{"formula": "tetragonal BaMgAg2Si", "sg": "#119", "xc": "HSE06", "volume of the unit cell (Z = 2) [Å³]": 240.8}
{"formula": "TiTaSb", "sg": "I4/mmm", "xc": "vdW-DF3-opt2", "conventional cell volume [Å³]": 231.2, "number of formula units Z": 4}
{"formula": "trigonal In2SeS", "sg": "#164", "xc": "PBEsol+D3(BJ)", "unit cell volume [Å³]": 210.6, "number of atoms in the cell": 8}
{"formula": "orthorhombic Ag3Ge2", "sg": "#74", "xc": "r2SCAN", "volume of the conventional unit cell (Z = 8) [Å³]": 788.8}